Simulation summary

Ga2CuSbTe2 (I-4m2, tetragonal) was studied in DFT (r2SCAN), where its cell volume V (12 atoms) equals 334.3 Å³.

Li4TeSeO8 (Amm2, orthorhombic) was studied in MACE-MPA-0+D3(BJ) (machine-learned potential), where its cell volume V (28 atoms) equals 319.3 Å³.

MnV2Zr2HfGe3 (Pmmn, orthorhombic) was studied in DFT (r2SCAN), where its cell volume V (Z = 2) equals 306.0 Å³ and its volume per atom equals 17.00 Å³.

PtMg3Sc3Si2 (P-62m, hexagonal) was studied in DFT (r2SCAN), where its cell volume V (Z = 1) equals 170.0 Å³.

Within DFT (r2SCAN), Al6Li2FrSb3Te6 (P-4m2, tetragonal) is found to have a cell volume V of 569.0 Å³, a number of formula units Z of 1 and a volume per atom of 31.61 Å³.

Within r2SCAN+rVV10, Sn2TiVC4 (P3m1, trigonal) is found to have a cell volume V of 112.8 Å³, a number of atoms in the cell of 8 and a volume per atom of 14.10 Å³.

Within r2SCAN+rVV10, TmTbGeCl2 (P3m1, trigonal) is found to have a cell volume V of 128.2 Å³ and a number of formula units Z of 1.

MoPr2B2O9 (P-1, triclinic) was studied in DFT (r2SCAN), where its cell volume V equals 361.8 Å³ and its number of atoms in the cell equals 28.